Computed values

formula	symmetry	method	result
Pb2HfTiO6 (lead hafnium titanium oxide)	Pmm2, No. 25	PET-MAD-S 1.6 (machine-learned potential)	cell volume 135.9 Å³; number of formula units Z 1; volume per atom 13.59 Å³
Zr4H (zirconium hydride)	P3m1, No. 156	r2SCAN meta-GGA	cell volume 97.30 Å³; number of atoms in the cell 5
URu2Si2 (uranium ruthenium silicide)	I4/mmm, No. 139	r2SCAN+rVV10	cell volume 164.2 Å³; number of formula units Z 2
Ga2PSb	R3m, No. 160	PET-MAD-S 1.6 (machine-learned potential)	cell volume (hexagonal axes) 293.3 Å³; number of formula units Z 3
HfAlC (hafnium aluminum carbide)	P3, No. 143	GGA-PBEsol	cell volume (Z = 24) 990.7 Å³
YTl2InCl6 (yttrium thallium indium chloride)	R3, No. 146	HSE06 hybrid DFT	cell volume (hexagonal axes) 1056 Å³; number of formula units Z 3
PdNiGeSi	Pmn21	GGA-PBE	cell volume 115.7 Å³; number of atoms in the cell 8
Fe-Pt-Ni compound Fe3PtNi2	P3m1, No. 156	PET-OMat-S (machine-learned potential)	cell volume 74.20 Å³; number of atoms in the cell 6
LaAuCd	P-62m	GGA-PBEsol	cell volume 218.3 Å³; number of atoms in the cell 9
Gd2Co15Ga2	R-3m	PBE+U	cell volume (hexagonal axes, Z = 3) 746.1 Å³
ordered Sn0.125Si0.375Ge0.5	Cm, No. 8	GFN1-xTB (tight binding)	cell volume (16 atoms) 385.6 Å³
SnPbGe2Si2	P-1, No. 2	MACE-MPA-0 (machine-learned potential)	cell volume 316.7 Å³; number of atoms in the cell 12